Simulation summary

NdIrIn<sub>2</sub> (Cmcm, #63) by r²SCAN → superconducting transition temperature for μ* = 0.10 without 4f moments 1.4 K, superconducting transition temperature for μ* = 0.16 without 4f moments 0.48 K